Simulation summary

Crystal & Symmetry & Method & Magnetization M [μ_B/atom] \\
\hline
FeIn(AsO$_4$)$_2$ & I$\bar{4}$m2, tetragonal & r2SCAN+U & 0.00 \\